Computed values

Q: What does r2SCAN with HSE06 band edges give for a Sn-on-Zn antisite in Zn₂SnSiP₄ (I-4, #82) (Wyckoff position 2a (0, 0, 0))?
A: The spectral width of the emission at room temperature (h⁺ capture, initial q = +1) is 0.28 eV.

Q: What does r2SCAN+rVV10 give for RbCu₂AuS₂ (C2/m, #12)?
A: The ΔEf is -0.6 eV/atom.

Task: estimate the DFT-r2SCAN result for MnCo₂Zn₂ (R-3m, #166).
Answer: bulk modulus K 136 GPa

Q: What does r2SCAN+rVV10 give for Zn₂InTaN₄ (I-42m, #121)?
A: The total magnetic moment per atom is 0.0 μB per atom.

Q: What does r2SCAN+rVV10 give for CaCN₂ (01-12) (R-3m) on top of BaMg₂P₂ (0001) (P-3m1)?
A: The work of separation (WoS) is 0.89 J m-2, the shortest nearest-neighbor distance across the interface is 2.13 Å and the potential step due to the interface dipole is -1.01 eV.

Q: What does DFT-r2SCAN give for Sr2Ni2Zn15 (R-3m)?
A: The ratio of absorption cross-section to particle volume for a small sphere suspended in water at wavelengths of 400 to 700 nm is 15 μm²/μm³ and the ratio of absorption cross-section to particle volume for a small sphere suspended in water at wavelengths of 700 to 1350 nm is 3.5 μm²/μm³.

Q: What does DFT-r2SCAN give for TaFeRuPt (Pmmm, #47)?
A: The density of states at the Fermi level with spin-orbit coupling is 0.45 per eV per atom and the binding energy per atom relative to free atoms (SOC included) is 6.27 eV/atom.

Task: estimate the r2SCAN with HSE06 band edges result for a Ni dopant on a Mg site in Mg₂VN₃ (Cmc2₁, #36) (remark: further charges may be stable).
Answer: zero-phonon transition energy for electron capture by the q = +1 defect 1.94 eV, relaxation energy E_rel (electron capture, initial charge +1) 0.43 eV, average phonon energy for electron capture in charge state +1 77 meV, lower bound on the HR factor for electron capture at charge +1 5.5, classical ΔEb for nonradiative electron capture at charge +1 1.34 eV and emission peak energy for radiative electron capture in charge state +1 1.51 eV

Q: What does DFT-r2SCAN give for ordered Hf₀.₇₅Ti₀.₂₅V₂ (Cm, #8)?
A: The volume scaling exponent of the magnetic moment is 6.83 and the hydrostatic bulk modulus is 114 GPa.

Task: estimate the r2SCAN+U result for the (001) NiSeO₃ surface (Pnma, #62) (terminated by O over 2 O, from the bulk band edges).
Answer: surface ionisation energy 6.6 eV

Task: estimate the r2SCAN with HSE06 band edges result for a Pt monovacancy in Zr₂Pt₂GaBi (I-42d, #122) (at the chemical potential limit most favorable to the defect) (remark: further charges may be stable).
Answer: E_form at the VBM (q = +2) 1.88 eV, E_form at the VBM (q = +1) 1.64 eV, E_form at the VBM (q = 0) 1.57 eV and E_form at the VBM (q = -4) 6.85 eV

Q: What does r2SCAN with HSE06 band edges give for a Mg interstitial in MgTeO₄ (P2/c, #13) (remark: further charges may be stable)?
A: The spectral width of the emission at room temperature (h⁺ capture, initial q = 0) is 0.64 eV.

Q: What does DFT-HSE06 give for TaRhCoCu (F-43m, #216)?
A: The minimum optical phonon frequency ω_min at the Γ point (imaginary modes negative) is 169.8 cm^-1.

Q: What does DFT-r2SCAN give for EuY(BO₃)₂ (R-3, #148)?
A: The volume is 12 A^3/atom.

Task: estimate the DFT-PBEsol result for Nb₂Co (I4/mcm, #140).
Answer: phonon-limited in-plane resistivity ρab at room temperature 42.25 μΩ-cm, ρc (phonon-limited, 300 K) 37.90 μΩ-cm, electron-phonon coupling parameter 0.467 and electronic mean free path ℓ at room temperature 3.406 nm

Q: What does r2SCAN+SOC give for C₆H₅Ag₂BrO₅S (P2₁/c, #14)?
A: The spin splitting of the valence band is 0.00 meV, the VB spin-splitting coefficient α is 0.00 eV Å, the CB spin splitting is 0.00 meV and the linear spin-splitting coefficient of the conduction band is 0.00 eV Å.